First-principles data

Formula; Symmetry; Theory; Magnetic moment per atom [μ_B/atom]
Pt5Mn2Ge; No. 55; r²SCAN; 0.0
NiPtFe3Co; No. 6; vdW-DF2; 1.8
IrCrHf2; No. 123; OFR2; 0.2
ZnPt5Rh4; No. 123; r²SCAN; 0.0
K2MnCl2F2; I4/mmm; r²SCAN+U; 0.0
Al2Pt5Y; No. 139; r²SCAN; 0.0
LaNi9In2; P4/mbm; r²SCAN; 0.0
Zr3SrCS5; No. 55; r²SCAN; 0.0
Pt4CrY2Ge3; No. 115; r²SCAN; 0.0
Hf4NiIr; I422; r²SCAN; 0.1
LiCu4Ga15As10S10; P-4; r²SCAN; 0.0
half-Heusler CoTiSb; No. 216; GGA-PBEsol; 0.0